Formula & Symmetry & Functional & Mass density [g/cm^3] & Density of states at the Fermi level [per eV per atom] \\
\hline
PrNiAs2 & P42/mmc & DFT (PBEsol) & 7.44 & 0.38 \\